## sodium neptunium oxide Na<sub>5</sub>NpO<sub>6</sub> (C2/m, no. 12), electron carriers
r²SCAN + SOC results
remark: The undoped crystal's own electrons and holes change the coefficient by 10 μV/K or more up to 10¹⁹ per cm³ at 600 K and up to 10²⁰ at 900 K, and the second set's often at heavier doping and lower temperature too. Those values, of which some even have their sign reversed, hang on the gap, and on giving electrons and holes the same relaxation time. r2SCAN usually makes a gap too narrow. HSE06 gives these bands a gap of 2.94 eV; The electrons are so heavy that they may hop rather than move in bands, which the calculation assumes
Seebeck coefficient at 600 K (doping 1e+19 per cm³): -607 μV/K
Seebeck coefficient at 600 K (doping 1e+20 per cm³): -421 μV/K
Seebeck coefficient at 600 K (doping 1e+21 per cm³): -216 μV/K

## rock-salt barium monoxide, hole transport
HSE06 + SOC results
Seebeck coefficient at 600 K (doping 1e+18 per cm³): 759 μV/K
Seebeck coefficient at 600 K (doping 1e+19 per cm³): 561 μV/K
Seebeck coefficient at 600 K (doping 1e+20 per cm³): 365 μV/K
Seebeck coefficient at 600 K (doping 1e+21 per cm³): 186 μV/K

## magnesium gallium titanium oxide MgGa<sub>2</sub>TiO<sub>6</sub> (R3, no. 146), electron carriers
HSE06 + SOC results
Seebeck coefficient at 600 K (doping 1e+18 per cm³): -848 μV/K
Seebeck coefficient at 600 K (doping 1e+19 per cm³): -649 μV/K
Seebeck coefficient at 600 K (doping 1e+20 per cm³): -451 μV/K
Seebeck coefficient at 600 K (doping 1e+21 per cm³): -253 μV/K

## wakefieldite (yttrium orthovanadate), electron carriers
HSE06 + SOC results
Seebeck coefficient at 600 K (doping 1e+18 per cm³): -601 μV/K
Seebeck coefficient at 600 K (doping 1e+19 per cm³): -403 μV/K
Seebeck coefficient at 600 K (doping 1e+20 per cm³): -213 μV/K
Seebeck coefficient at 600 K (doping 1e+21 per cm³): -70 μV/K

## barium trisulfide (P-42<sub>1</sub>m, no. 113), hole transport
HSE06 + SOC results
Seebeck coefficient at 600 K (doping 1e+18 per cm³): 715 μV/K
Seebeck coefficient at 600 K (doping 1e+19 per cm³): 517 μV/K
Seebeck coefficient at 600 K (doping 1e+20 per cm³): 324 μV/K
Seebeck coefficient at 600 K (doping 1e+21 per cm³): 158 μV/K

## RhAsTe (P213), electrons
HSE06 + SOC results
Seebeck coefficient at 600 K (doping 1e+18 per cm³): -735 μV/K
Seebeck coefficient at 600 K (doping 1e+19 per cm³): -539 μV/K
Seebeck coefficient at 600 K (doping 1e+20 per cm³): -342 μV/K
Seebeck coefficient at 600 K (doping 1e+21 per cm³): -153 μV/K

## Sr<sub>6</sub>Cu(CN<sub>2</sub>)<sub>2</sub>N<sub>3</sub> (P2<sub>1</sub>/c, no. 14), electron carriers
HSE06 + SOC results
Seebeck coefficient at 600 K (doping 1e+18 per cm³): -622 μV/K
Seebeck coefficient at 600 K (doping 1e+19 per cm³): -424 μV/K
Seebeck coefficient at 600 K (doping 1e+20 per cm³): -235 μV/K
Seebeck coefficient at 600 K (doping 1e+21 per cm³): -86 μV/K

## rubidium strontium niobium oxide RbSr<sub>2</sub>Nb<sub>3</sub>O<sub>10</sub> (P4/mmm, no. 123), hole transport
r²SCAN + SOC results
Seebeck coefficient at 600 K (doping 1e+18 per cm³): 806 μV/K
Seebeck coefficient at 600 K (doping 1e+19 per cm³): 608 μV/K
Seebeck coefficient at 600 K (doping 1e+20 per cm³): 409 μV/K
Seebeck coefficient at 600 K (doping 1e+21 per cm³): 210 μV/K

## barium silver indium fluoride BaAgInF<sub>6</sub> (P312, no. 149), hole transport
r²SCAN + SOC results
remark: The holes are so heavy that they may hop rather than move in bands, which the calculation assumes
Seebeck coefficient at 600 K (doping 1e+18 per cm³): 865 μV/K
Seebeck coefficient at 600 K (doping 1e+19 per cm³): 667 μV/K
Seebeck coefficient at 600 K (doping 1e+20 per cm³): 468 μV/K
Seebeck coefficient at 600 K (doping 1e+21 per cm³): 268 μV/K

## Th<sub>2</sub>N<sub>2</sub>Te (I4/mmm, no. 139), electron carriers
HSE06 + SOC results
Seebeck coefficient at 600 K (doping 1e+18 per cm³): -772 μV/K
Seebeck coefficient at 600 K (doping 1e+19 per cm³): -573 μV/K
Seebeck coefficient at 600 K (doping 1e+20 per cm³): -375 μV/K
Seebeck coefficient at 600 K (doping 1e+21 per cm³): -176 μV/K

## K2AgBi (Cmcm), holes
r²SCAN + SOC results
remark: The undoped crystal's own electrons and holes change the coefficient by 10 μV/K or more up to 10¹⁸ per cm³ at 900 K, and the second set's often at heavier doping and lower temperature too. Those values hang on the gap, and on giving electrons and holes the same relaxation time. r2SCAN usually makes a gap too narrow. HSE06 gives these bands a gap of 1.12 eV
Seebeck coefficient at 600 K (doping 1e+18 per cm³): 720 μV/K
Seebeck coefficient at 600 K (doping 1e+19 per cm³): 522 μV/K
Seebeck coefficient at 600 K (doping 1e+20 per cm³): 324 μV/K
Seebeck coefficient at 600 K (doping 1e+21 per cm³): 139 μV/K

## GaGeS (R-3m), electrons
HSE06 + SOC results
Seebeck coefficient at 600 K (doping 1e+18 per cm³): -364 μV/K
Seebeck coefficient at 600 K (doping 1e+19 per cm³): -181 μV/K
Seebeck coefficient at 600 K (doping 1e+20 per cm³): -71 μV/K

## barium zinc sulfide BaZnS<sub>2</sub> (Pnma, no. 62), hole transport
r²SCAN + SOC results
Seebeck coefficient at 600 K (doping 1e+18 per cm³): 623 μV/K
Seebeck coefficient at 600 K (doping 1e+19 per cm³): 425 μV/K
Seebeck coefficient at 600 K (doping 1e+20 per cm³): 234 μV/K
Seebeck coefficient at 600 K (doping 1e+21 per cm³): 78 μV/K

## lithium beryllium antimonide LiBeSb (P6<sub>3</sub>mc, no. 186), electron carriers
HSE06 + SOC results
Seebeck coefficient at 600 K (doping 1e+18 per cm³): -632 μV/K
Seebeck coefficient at 600 K (doping 1e+19 per cm³): -435 μV/K
Seebeck coefficient at 600 K (doping 1e+20 per cm³): -244 μV/K
Seebeck coefficient at 600 K (doping 1e+21 per cm³): -103 μV/K

## magnesium telluride (R3m, no. 160), electron carriers
r²SCAN + SOC results
Seebeck coefficient at 600 K (doping 1e+18 per cm³): -408 μV/K
Seebeck coefficient at 600 K (doping 1e+19 per cm³): -231 μV/K
Seebeck coefficient at 600 K (doping 1e+20 per cm³): -153 μV/K
Seebeck coefficient at 600 K (doping 1e+21 per cm³): -86 μV/K

## hafnium orthosilicate (I4<sub>1</sub>/amd, no. 141), hole transport
HSE06 + SOC results
Seebeck coefficient at 600 K (doping 1e+18 per cm³): 753 μV/K
Seebeck coefficient at 600 K (doping 1e+19 per cm³): 555 μV/K
Seebeck coefficient at 600 K (doping 1e+20 per cm³): 360 μV/K
Seebeck coefficient at 600 K (doping 1e+21 per cm³): 189 μV/K

## KLi2BO3 (Pnma), electrons
r²SCAN + SOC results
Seebeck coefficient at 600 K (doping 1e+18 per cm³): -513 μV/K
Seebeck coefficient at 600 K (doping 1e+19 per cm³): -317 μV/K
Seebeck coefficient at 600 K (doping 1e+20 per cm³): -138 μV/K

## stannite Cu2ZnSiTe4 (I-42m), holes
r²SCAN + SOC results
remark: The undoped crystal's own electrons and holes change the coefficient by 10 μV/K or more up to 10¹⁹ per cm³ at 600 K and up to 10¹⁹ at 900 K, and the second set's often at heavier doping and lower temperature too. Those values, of which some even have their sign reversed, hang on the gap, and on giving electrons and holes the same relaxation time. r2SCAN usually makes a gap too narrow. HSE06 gives these bands a gap of 0.84 eV
Seebeck coefficient at 600 K (doping 1e+18 per cm³): 141 μV/K
Seebeck coefficient at 600 K (doping 1e+19 per cm³): 330 μV/K
Seebeck coefficient at 600 K (doping 1e+20 per cm³): 168 μV/K
Seebeck coefficient at 600 K (doping 1e+21 per cm³): 70 μV/K

## Cs<sub>3</sub>B<sub>6</sub>H<sub>12</sub>S<sub>4</sub>Br (P6<sub>3</sub>mc, no. 186), electron carriers
r²SCAN + SOC results
Seebeck coefficient at 600 K (doping 1e+18 per cm³): -755 μV/K
Seebeck coefficient at 600 K (doping 1e+19 per cm³): -557 μV/K
Seebeck coefficient at 600 K (doping 1e+20 per cm³): -359 μV/K
Seebeck coefficient at 600 K (doping 1e+21 per cm³): -166 μV/K

## lead telluride Pb<sub>2</sub>Te<sub>3</sub> (C2/c, no. 15), hole transport
r²SCAN + SOC results
remark: The undoped crystal's own electrons and holes change the coefficient by 10 μV/K or more up to 10¹⁸ per cm³ at 300 K, up to 10¹⁹ at 600 K and up to 10²⁰ at 900 K, and the second set's often at heavier doping and lower temperature too. Those values hang on the gap, and on giving electrons and holes the same relaxation time. r2SCAN usually makes a gap too narrow. HSE06 gives these bands a gap of 0.42 eV
Seebeck coefficient at 600 K (doping 1e+18 per cm³): 24 μV/K
Seebeck coefficient at 600 K (doping 1e+19 per cm³): 257 μV/K
Seebeck coefficient at 600 K (doping 1e+20 per cm³): 222 μV/K
Seebeck coefficient at 600 K (doping 1e+21 per cm³): 76 μV/K

## LaLuO3 (R-3c), holes
r²SCAN + SOC results
Seebeck coefficient at 600 K (doping 1e+18 per cm³): 739 μV/K
Seebeck coefficient at 600 K (doping 1e+19 per cm³): 541 μV/K
Seebeck coefficient at 600 K (doping 1e+20 per cm³): 349 μV/K
Seebeck coefficient at 600 K (doping 1e+21 per cm³): 181 μV/K

## ordered CuAlTe<sub>1.5</sub>Se<sub>0.5</sub> (C2, no. 5), electron carriers
r²SCAN + SOC results
Seebeck coefficient at 600 K (doping 1e+18 per cm³): -400 μV/K
Seebeck coefficient at 600 K (doping 1e+19 per cm³): -222 μV/K
Seebeck coefficient at 600 K (doping 1e+20 per cm³): -137 μV/K
Seebeck coefficient at 600 K (doping 1e+21 per cm³): -80 μV/K

## BaZnSi (P63/mmc), electrons
HSE06 + SOC results
Seebeck coefficient at 600 K (doping 1e+19 per cm³): -1 μV/K
Seebeck coefficient at 600 K (doping 1e+20 per cm³): -2 μV/K
Seebeck coefficient at 600 K (doping 1e+21 per cm³): -13 μV/K

## weberite-type La<sub>3</sub>TaO<sub>7</sub>, electron carriers
r²SCAN + SOC results
Seebeck coefficient at 600 K (doping 1e+18 per cm³): -729 μV/K
Seebeck coefficient at 600 K (doping 1e+19 per cm³): -530 μV/K
Seebeck coefficient at 600 K (doping 1e+20 per cm³): -332 μV/K
Seebeck coefficient at 600 K (doping 1e+21 per cm³): -131 μV/K